SevenNet-0 (machine-learned potential) predicts that half-Heusler YNiSb has a volume of the conventional unit cell of 257.8 Å³ and a number of formula units Z of 4.

GGA-PBE predicts that Pb2ZrTiO6 (P4/mmm) has a volume of the unit cell (10 atoms) of 136.4 Å³.

r²SCAN gives Lu2IrH2 (I4/mmm) a cell volume V of 136.3 Å³, a number of atoms in the cell of 10 and a volume per atom of 13.63 Å³.

GGA-PBEsol predicts that ZnTe (P63mc) has a volume of the conventional unit cell (12 atoms) of 334.8 Å³.

DFT-LDA gives diamond-cubic Ge (Fd-3m) a conventional cell volume of 174.8 Å³, a number of atoms in the cell of 8 and a volume per atom of 21.85 Å³.

r2SCAN+rVV10 predicts that HfZr2N4 (Cmcm) has a volume of the unit cell (28 atoms) of 338.2 Å³.

GGA-PBE gives Lu2Pt2Sn (P42/mnm) a unit cell volume of 426.0 Å³ and a number of atoms in the cell of 20.

GGA-PBE gives Mg3O2Te (No. 164) a unit cell volume of 88.31 Å³ and a number of atoms in the cell of 6.

r2SCAN+rVV10 gives Cu2MgSnTe4 (No. 82) a unit cell volume of 471.7 Å³, a number of formula units Z of 2 and a volume per atom of 29.48 Å³.

AM05 predicts that Cs2AuBi (No. 63) has a unit cell volume of 710.7 Å³, a number of formula units Z of 4 and a volume per atom of 44.42 Å³.

HSEsol gives LiSrSF (No. 129) a unit cell volume (8 atoms) of 135.6 Å³ and a volume per atom of 16.95 Å³.

CHGNet 0.3.0 (machine-learned potential) gives BaHfSb2O8 (P-3m1) a cell volume of 223.6 Å³ and a number of formula units Z of 1.

GGA-PBEsol predicts that Mo4GaSiC2 (P-6m2) has a unit cell volume (8 atoms) of 102.7 Å³.

r²SCAN gives potassium hexafluorotantalate(V) (No. 225) a conventional cell volume of 753.6 Å³ and a number of formula units Z of 4.

r²SCAN predicts that AgCuHgGeTe4 (No. 40) has a volume of the conventional unit cell (32 atoms) of 979.7 Å³.

HSEsol predicts that Cs2RbTlPd2S4 (No. 8) has a unit-cell volume of 539.1 Å³ and a number of formula units Z of 2.

r²SCAN gives CuIrS3 (No. 51) a cell volume of 169.5 Å³ and a number of atoms in the cell of 10.

WC predicts that silicon(IV) oxide (No. 141) has a unit-cell volume of 104.6 Å³, a number of atoms in the cell of 12 and a volume per atom of 8.715 Å³.

vdW-DF2 gives B4Ge (No. 166) a unit-cell volume (hexagonal axes) of 472.9 Å³ and a number of atoms in the cell of 45.

DFT-LDA gives bismuth oxytelluride (No. 69) a volume of the conventional unit cell (20 atoms) of 385.6 Å³.

r2SCAN+rVV10 gives SnMoS4 (P2/m) a cell volume of 125.2 Å³ and a number of formula units Z of 1.

r²SCAN gives Nb3In (No. 194) a volume of the conventional unit cell (Z = 2) of 151.3 Å³ and a volume per atom of 18.91 Å³.

r²SCAN gives CsSnSb (P3m1) a volume of the conventional unit cell (3 atoms) of 125.2 Å³.

SevenNet-l3i5 (machine-learned potential) gives B4 magnesium monoxide a unit cell volume (Z = 2) of 48.84 Å³ and a volume per atom of 12.21 Å³.

PET-OMat-S+D3(BJ) (machine-learned potential) gives Cs2PbSnCl6 (No. 83) a unit cell volume (10 atoms) of 346.4 Å³.

DFT-LDA predicts that BaPbN2C2S2Cl2 (No. 6) has a unit-cell volume of 202.9 Å³ and a number of atoms in the cell of 10.

r2SCAN0 predicts that B1 lithium fluoride has a cell volume V (8 atoms) of 62.08 Å³.

r²SCAN predicts that Cs4RbSiBiAs2 (No. 11) has a cell volume V (18 atoms) of 767.0 Å³ and a volume per atom of 42.61 Å³.

r²SCAN predicts that Cs6VF12 (R-3) has a unit-cell volume (hexagonal axes, 57 atoms) of 1612 Å³.

PET-OMAD-S (machine-learned potential) predicts that TiNbCN (R3m) has a unit cell volume (hexagonal axes) of 122.5 Å³ and a number of atoms in the cell of 12.

SCAN gives ferroelectric orthorhombic zirconium oxide a cell volume V (12 atoms) of 136.4 Å³ and a volume per atom of 11.37 Å³.

r2SCANh predicts that Y11Al23Ge2N36 (No. 1) has a unit cell volume of 889.2 Å³, a number of formula units Z of 1 and a volume per atom of 12.35 Å³.